First-principles data

Ir2PdNiGe4 in Pm, monoclinic
functional: PET-OMat-S (machine-learned potential)
cell volume: 124.8 Å³
number of formula units Z: 1

X2-yttrium monosilicate
functional: revPBE+D3
cell volume: 858.2 Å³
number of formula units Z: 8
volume per atom: 13.41 Å³

Zn(AsF6)F in Imma, orthorhombic
functional: r²SCAN
cell volume: 507.2 Å³
number of formula units Z: 4

cobalt monophosphide in Pnma, orthorhombic
functional: MACE-MPA-0 (machine-learned potential)
cell volume (Z = 4): 90.59 Å³